In5Te (#164) was studied in r²SCAN+rVV10, where its conventional cell volume equals 169.7 Å³ and its number of atoms in the cell equals 6.
Within DFT-PBEsol, As2S3SeSr (#1) (remark: doubtful: it relaxed to a cell whose proportions differ from the given one's by over 8%) is found to have a conventional cell volume of 184.9 Å³ and a number of atoms in the cell of 7.
Nb4WSi3 (I4/mcm) was studied in MACE-MPA-0 (machine-learned potential), where its conventional cell volume equals 505.2 Å³ and its number of atoms in the cell equals 32.
Within SevenNet-l3i5 (machine-learned potential), Ba3O9Ti2Zr (#164) is found to have a conventional cell volume (15 atoms) of 207.6 Å³.
LaMg15 (P-6m2) was studied in DFT-r2SCAN, where its conventional cell volume equals 386.1 Å³ and its number of formula units Z equals 1.
BaHNSr (#160) was studied in r²SCAN+rVV10, where its conventional cell volume (hexagonal axes, Z = 3) equals 253.4 Å³.
Ruddlesden-Popper strontium orthotitanate (#139) was studied in LAK, where its conventional cell volume equals 194.9 Å³ and its number of atoms in the cell equals 14.
Within DFT (LDA), AlCNTi (#123) is found to have a conventional cell volume (4 atoms) of 36.33 Å³.
Within r²SCAN+rVV10, InTb2Tc (#225) is found to have a conventional cell volume (16 atoms) of 366.4 Å³.
As2GaIn2N (#119) was studied in DFT-PBE, where its conventional cell volume (12 atoms) equals 271.3 Å³.
LaLuO2Te (#107) was studied in DFT-r2SCAN, where its conventional cell volume equals 202.3 Å³ and its number of atoms in the cell equals 10.
BaClS (#12) was studied in WC, where its conventional cell volume equals 341.7 Å³ and its number of atoms in the cell equals 12.
Within DFT-HSE06, AlBCaO4 (#82) is found to have a conventional cell volume of 155.1 Å³ and a number of formula units Z of 2.
BaCuLaTe3 (#62) was studied in r²SCAN+rVV10, where its conventional cell volume (Z = 4) equals 795.8 Å³.
Within DFT-PBE, rock-salt boron arsenide is found to have a conventional cell volume of 98.28 Å³, a number of formula units Z of 4 and a volume per atom of 12.28 Å³.
Within DFT-PBEsol, HfO4Zn2 (#65) is found to have a conventional cell volume of 164.9 Å³ and a number of formula units Z of 2.
F5KNaV (#63) was studied in PBE+U, where its conventional cell volume (32 atoms) equals 504.0 Å³.
Within DFT-r2SCAN, AuBaLuS2Te (#63) is found to have a conventional cell volume (Z = 4) of 664.5 Å³.
Within DFT (LDA), RuNiCu4 (P4/mmm) is found to have a conventional cell volume of 67.41 Å³ and a number of atoms in the cell of 6.
Ba3LaN8Ti2Zr2 (#99) was studied in r²SCAN+rVV10, where its conventional cell volume (16 atoms) equals 261.0 Å³.
Within DFT-r2SCAN, AgCCoY2 (#123) is found to have a conventional cell volume (5 atoms) of 91.60 Å³.
Te2TiZr (#164) was studied in r²SCAN+rVV10, where its conventional cell volume equals 92.96 Å³ and its number of atoms in the cell equals 4.
BaMn2O6Sr (#187) was studied in DFT-PBEsol (remark: not the ground state), where its conventional cell volume equals 129.0 Å³ and its number of atoms in the cell equals 10.
As3Cd2Cs4Mg2P (#42) was studied in PET-MAD-S 1.6 (machine-learned potential), where its conventional cell volume (48 atoms) equals 1476 Å³.
Within rVV10, S2Se4Sn2W (#156) is found to have a conventional cell volume (Z = 1) of 217.4 Å³ and a volume per atom of 24.16 Å³.
Ca3InNi8 (#160) was studied in DFT-r2SCAN, where its conventional cell volume (hexagonal axes) equals 525.2 Å³ and its number of formula units Z equals 3.
Within GFN1-xTB (tight binding), wurtzite gallium(III) arsenide is found to have a conventional cell volume (4 atoms) of 96.25 Å³ and a volume per atom of 24.06 Å³.
Sc3Cu4Si4 (Immm) was studied in DFT-PBEsol, where its conventional cell volume (Z = 2) equals 321.6 Å³.
Pb2STe (#123) was studied in DFT-r2SCAN, where its conventional cell volume equals 124.4 Å³ and its number of formula units Z equals 1.
PbRhIO6 (P312) was studied in DFT-r2SCAN, where its conventional cell volume equals 127.9 Å³ and its number of formula units Z equals 1.
S10Se7Ta43 (#12) was studied in r²SCAN+rVV10, where its conventional cell volume (120 atoms) equals 2113 Å³.
marcasite-type As2Os was studied in r²SCANh, where its conventional cell volume (Z = 2) equals 101.2 Å³.